DFT results

With r2SCAN+rVV10, we obtain for NiCoMnS3 [P21/m, monoclinic] a Ni 3d PDOS at E_F (states/eV/Ni atom) of 0.47, a Co 3d PDOS at E_F (states/eV/Co atom) of 0.47, a Mn 3d PDOS at E_F (states/eV/Mn atom) of 0.11 and a S 3p PDOS at E_F (states/eV/S atom) of 0.18. With DFT-r2SCAN, we obtain for CoSe5 [P2/m, monoclinic] a cell volume per atom of 21.1 Å3/atom. Calculations on Mg2PN3 [Cmc21, orthorhombic] (-1.2% biaxial strain in the (100) plane) with DFT-r2SCAN yield a calculated direct band gap of 5.069 eV. Calculations on Sc4C [P-3m1] with DFT-r2SCAN yield a magnetic polarization J of 0.15 T and a P(E_F) of -21 %. Calculations on MoMnAl [I4mm, tetragonal] with DFT-r2SCAN yield an electronic DOS in a window of about ±0.2 eV centered on the Fermi energy of 0.459 states/eV per atom and an average band velocity magnitude at E_F of 3.590 10⁵ m/s. With DFT-HSE06, we obtain for the Sb_Sn defect in Ag2SnSeS2 [Cmc21, orthorhombic] (remark: further charges may be stable) a (+1/-1) level relative to the valence band maximum of 0.58 eV and a (+1/-1) level's depth below the conduction band minimum of 0.46 eV. With r2SCAN+U, we obtain for MnCrSb2O8 [Cmmm, orthorhombic] (at 300 K) a 100 × F_cubic/F_harmonic at classical thermal displacements of 13, a percent of heat-carrying phonon scattering due to four-phonon processes of 4 and a coherences' conductivity κ_C as a percentage of total lattice thermal conductivity of 1. With DFT-r2SCAN, we obtain for Cu2SiSe3 [Cmc21, orthorhombic] an rms vibrational amplitude of Cu in the a direction at 298 K of 0.131 angstrom, a u_rms(Cu) along b at 298 K of 0.130 angstrom, a √⟨u_c²⟩ of Cu at 298 K of 0.123 angstrom, an rms vibrational amplitude of Si in the a direction at 298 K of 0.090 angstrom, a u_rms(Si) along b at 298 K of 0.090 angstrom and a √⟨u_c²⟩ of Si at 298 K of 0.090 angstrom. Calculations on the C_O defect in a-Zr–Al–O (18.2 at.% Zr, 18.2 at.% Al and 63.6 at.% O) (mean over sites) with DFT-HSE06 (remark: this method missed its lab check; a learned potential made the glass; only 1 of 6 sites gave a value) yield an ε_vert(0→-1) − E_VBM of 5.71 eV and an unrelaxed charge transition level, energy below E_CBM, 0 → -1 in the 0 geometry of -0.17 eV. With r2SCAN+rVV10, we obtain for Pb3CrO6 [Cmc21] a number of 6s electrons per lead atom in filled states of 1.8, a centre of gravity of the occupied Pb 6s states with respect to the top of the valence band of -5.63 eV, a number of 6p electrons per lead atom in filled states of 1.0, a centre of gravity of the occupied Pb 6p states with respect to the top of the valence band of -2.93 eV, a number of 3d electrons per chromium atom in filled states of 3.9 and a centre of gravity of the occupied Cr 3d states with respect to the top of the valence band of -4.91 eV. Calculations on Pd4AgZn5 [P4/mmm, tetragonal] with DFT-r2SCAN yield a R(450 nm) of 46 %, a R(550 nm) of 60 %, a R(633 nm) of 71 % and a R(650 nm) of 73 %. With HISS, we obtain for BaSrCa2P2O [I4mm, tetragonal] (-1% uniaxial strain along [001]) a calculated direct band gap of 1.754 eV, a strain energy of 0.706 meV/atom and a uniaxial stress (+ tensile, − compressive) of -0.943 GPa. Calculations on PdGeS3 [C2/m, monoclinic] (at 300 K) with r2SCAN+rVV10 yield an a-axis lattice thermal conductivity of 1.5 W/m-K, a lattice thermal conductivity along the b axis of 46 W/m-K and a lattice thermal conductivity along [001] of 1.9 W/m-K. Calculations on BaCaRuInO6 [F-43m, cubic] with DFT-HSE06 (remark: not the ground state) yield a total magnetic moment per atom of 0.30 Bohr magnetons per atom. With DFT-r2SCAN, we obtain for CuAuSi2 [P2/m] a N(E_F) with SOC of 0.13 per eV per atom. Calculations on Zr3Mn8Zn [P3m1, trigonal] with DFT-r2SCAN yield a heat of formation of -0.09 eV per atom.